DFT results

Calculations on CoAs2O4 in P42/mbc with r2SCAN+U yield a mean atomic volume of 14 A^3/atom.
Calculations on Sb16S3 in R-3m with r2SCAN+rVV10 yield a ρλ along the worst axis of 198 ×10⁻¹⁶ Ω m².
With DFT-r2SCAN, we obtain for Ga8As7N in F-43m a solar absorptivity of the opaque material of 68 %, a visible transmittance T_vis at a film thickness of 10 nm of 57 % and a mean imaginary dielectric constant ε₂ due to interband transitions at wavelengths of 800 to 2500 nm of 2.0.
Calculations on a Nb5Si3 contact on GaSb(110) with DFT-r2SCAN yield an interfacial energy per unit area (γ_int) of 1.23 J m-2.